DFT results

crystal; space group; case; method; result
Fe₇Ge; Im3̄m; double counting: fixed, kelvin: 1200; PBEsol+DMFT at 1200 K with a fixed double counting; magnetic-ion character at the poorer band edge in DMFT, set to 0 if gapless or if a wide band determines the gap 0.0 %
ScMo₃; Pm3̄n; -; r²SCAN; net magnetic moment μ 0.00 μB per atom